[PET-OMAD-S (machine-learned potential)] Al2PAs (Cm): unit-cell volume = 345.9 Å³, number of formula units Z = 4, volume per atom = 21.62 Å³
[r²SCAN] Pd5GaBi (P4/mmm): unit-cell volume = 117.4 Å³, number of formula units Z = 1
[SevenNet-0 (machine-learned potential)] Sr3Ru2O7 (I4/mmm): unit-cell volume = 325.4 Å³, number of atoms in the cell = 24, volume per atom = 13.56 Å³
[GGA-PBEsol] InGaAl2P4 (R3m): unit-cell volume (hexagonal axes, 24 atoms) = 517.1 Å³, volume per atom = 21.55 Å³